First-principles data

Q: What does DFT (r2SCAN) give for Ir2HfSi (Fm-3m)?
A: The ρ_calc is 15.80 g/cm³ and the cohesive energy of the solid is 6.87 eV per atom.

Task: estimate the r2SCAN+rVV10 result for BaAgP (P63/mmc).
Answer: ρ_calc 5.95 g/cm³, E_hull (compound itself excluded from the hull) -62 meV atom⁻¹ and cohesive energy of the solid 3.87 eV per atom